DFT results

| Crystal | Space group | System | measured | Theory | Remark | Result |
|---|---|---|---|---|---|---|
| tetragonal Rb2BaSiSe4 | I-42m, tetragonal | - | - | PBEsol+D3 | - | heat of formation -1.22 eV per atom |
| rhombohedral Dy3TmS6 | R-3, rhombohedral | - | - | r2SCAN+rVV10 | - | density of states effective mass for electrons 4.6 m0; effective conduction band density of states (300 K) 2.5e+20 cm⁻³; energy distance from the lowest conduction band to the next 0.00 eV; hole effective mass m_h* 1.2 m0; valence band DOS mass 1.9 m0; valence band effective density of states N_v at 300 K 6.4e+19 cm⁻³ |
| orthorhombic SeO3 | Cmcm, orthorhombic | at 1 GPa | - | r2SCAN+D3(BJ) | doubtful | directional harmonic mean hole mass ⟨1/m_h*⟩⁻¹ 2.749 m0 |
| tetragonal Ni5SnP | P4/mmm, tetragonal | - | - | r2SCAN | - | 3d-projected electron count per Ni site in the occupied bands 8.9; barycentre of the filled part of the Ni 3d band referenced to the Fermi energy -2.26 eV; 5s-projected electron count per Sn site in the occupied bands 1.4; barycentre of the filled part of the Sn 5s band referenced to the Fermi energy -9.07 eV; 5p-projected electron count per Sn site in the occupied bands 3.1; barycentre of the filled part of the Sn 5p band referenced to the Fermi energy -4.69 eV |
| hexagonal Zr5SiSb3 | P6_3/mcm, hexagonal | isolated Mo impurity | - | r2SCAN | it replaces Si; with a chemical potential of -1.56 eV for the replaced atom | E_sol relative to the pure solute element 0.84 eV |
| tetragonal VFeNiPt | I-4m2, tetragonal | - | - | r2SCAN | - | calculated E_gap with SO coupling 0.00 eV |
| SrMoF5 | C2/c | - | - | r2SCAN+U | - | avg. on-site spring constant k of Sr 131 N/m; avg. on-site spring constant k of Mo 439 N/m; avg. on-site spring constant k of F 110 N/m |
| FeB-type ThSi | - | - | - | r2SCAN | - | ħω_max 35 meV |
| tetragonal YMnCoC2 | I-4m2, tetragonal | - | - | r2SCAN | - | highest spin moment in any atom-centred sphere 1.08 μ_B |
| triclinic C14H12O4 | P-1, triclinic | - | - | r2SCAN+rVV10 shifted to the HSE06 gap | - | RI (long-wavelength limit) 1.83; high-frequency dielectric constant 3.34; real refractive index (589 nm) 1.90; zero-frequency electronic birefringence Δn(0) 0.472; birefringence at 589 nm 0.580; V_d 13 |
| Sc3MnNi8 | R3m | - | - | r2SCAN | - | 3d-projected electron count per Sc site in the occupied bands 2.0; barycentre of the filled part of the Sc 3d band referenced to the Fermi energy -2.41 eV; 3d-projected electron count per Mn site in the occupied bands 5.5; barycentre of the filled part of the Mn 3d band referenced to the Fermi energy -3.26 eV; 3d-projected electron count per Ni site in the occupied bands 8.9; barycentre of the filled part of the Ni 3d band referenced to the Fermi energy -2.09 eV |
| orthorhombic SrCrMn2F8 | Cmmm, orthorhombic | (100) surface, t_film = 7.0 Å | - | AM05 | not the ground state | net spin moment 1.17 μ_B/atom |
| orthorhombic LuInO3 | Pnma, orthorhombic | - | LuInO3 (P63cm): density 8.3 g/cm³ | r2SCAN | - | hull distance 77 meV/atom; E_coh per atom 5.83 eV per atom; density 8.90 g/cc |
| rock-salt PbTe | Fm-3m, cubic | - | refractive index 5.5 (at 10600 nm, 298 K) | r2SCAN+D3 | of the electrons alone, at long wavelengths | refractive index n 4.84; birefringence Δn 0.000 |
| trigonal Ba3CeAl2O8 | P-3m1, trigonal | - | - | r2SCAN | - | avg. Bader charge (Ba) 1.58 e; avg. Bader charge (Ce) 2.35 e; avg. Bader charge (Al) 2.54 e; avg. Bader charge (O) -1.52 e |
| tetragonal Mg2ZnN2 | I4/mmm, tetragonal | N interstitial (N_{i}) | - | r2SCAN with HSE06 band edges | - | (0/+1) defect level above the top of the valence band 0.73 eV; (0/+1) defect level below the bottom of the conduction band 0.60 eV |
| trigonal Ga2AlP2As | P-3m1, trigonal | at 4.5 GPa | - | optPBE-vdW | - | average DOS within approximately ±0.2 eV of the Fermi level 0.428 states/eV per atom |
| tetragonal BaGd2PtO5 | P4/mbm, tetragonal | - | - | r2SCAN | - | principal EFG component V_zz at the Ba site -5.83 ×10²¹ V/m²; EFG asymmetry parameter η at the Ba site 0.00; magnitude of the Ba quadrupole coupling constant 33.2 MHz; highest nuclear quadrupole resonance frequency of barium 16.6 MHz; principal EFG component V_zz at the Gd site 10.7 ×10²¹ V/m²; EFG asymmetry parameter η at the Gd site 0.00 |
| RbUO3F | P21/m | - | - | r2SCAN | - | mean Rb Bader volume 25.2 Å³; mean U Bader volume 14.3 Å³; mean O Bader volume 15.6 Å³; mean F Bader volume 12.8 Å³ |
| orthorhombic MoRu3 | Pmm2, orthorhombic | - | - | r2SCAN | - | average DOS within approximately ±0.2 eV of the Fermi level 0.878 states/eV per atom; avg. Fermi velocity v_F 4.658 10⁵ m/s; polarization-averaged intraband plasma energy 6.846 eV; direction-averaged resistivity scaling figure of merit (ρ_0λ) 5.958 10⁻¹⁶ Ω m²; structural energy difference relative to the P63/mmc form 39.45 meV/atom |
| orthorhombic Nb12Sn3Sb | Pmmm, orthorhombic | - | - | r2SCAN | - | density of states at the Fermi level with spin-orbit coupling 1.43 per eV per atom |
| tetragonal K2MnCl4Br2 | I4/mmm, tetragonal | - | - | LDA | - | heat of formation -1.63 eV per atom |
| orthorhombic LiSi2As3 | Imm2, orthorhombic | at the lattice parameters of LiSi2P3 | - | PBEsol | - | min. optical phonon freq. at Γ (imag. as negative) -31.19 cm⁻¹ |
| Mg4ZnSeTe4 | Cm | +2.25% biaxial strain in the (001) plane | - | HSE06 | - | lattice parameter a 15.09 Å; unit cell dimension b 4.550 Å; c lattice constant 10.86 Å; density 3.922 g/cc; avg. NN distance r_NN 2.688 Å; minimum distance from Zn to its nearest neighbors 2.507 Å |